PbHgSSe (#25)
functional: DFT (PBE)
volume of the unit cell: 112.9 Å³
number of formula units Z: 1

MgNi2AsP (Fmm2)
functional: optB86b-vdW
unit cell volume (Z = 4): 289.5 Å³

V8W (#139)
functional: r2SCAN+SOC
unit cell volume: 243.8 Å³
number of atoms in the cell: 18

Ba2NiPt3Sn4 (#115)
functional: r2SCAN meta-GGA
conventional cell volume (Z = 1): 238.4 Å³

Hg3ZnSe3Te (#25)
functional: DFT (PBEsol)
volume of the conventional unit cell: 229.2 Å³
number of formula units Z: 1

ZnCd4S4Te (#119)
functional: PET-OMat-S (machine-learned potential)
conventional cell volume: 533.3 Å³
number of formula units Z: 2

Sb4GaP3As2 (#8)
functional: PET-MAD-S 1.6 (machine-learned potential)
conventional cell volume: 489.4 Å³
number of formula units Z: 2

Pt2HgS3 (#164)
functional: r2SCAN meta-GGA
volume of the unit cell (12 atoms): 233.9 Å³

L12 ScPt3 (Pm-3m)
functional: DFT (PBE)
cell volume V (4 atoms): 64.29 Å³

Li2CO3 (#12)
functional: DFT (PBE)
cell volume (24 atoms): 226.3 Å³
volume per atom: 9.430 Å³

LiNdTi2O6 (#26)
functional: HSE06 hybrid DFT
cell volume (20 atoms): 223.4 Å³

RbCo2Cl6 (#15)
functional: r2SCAN+U+rVV10
unit cell volume: 1010 Å³
number of formula units Z: 4